Computed values

Within r²SCAN+rVV10, LaMgSnBr in P-3m1 is found to have a unit cell volume (8 atoms) of 254.7 Å³.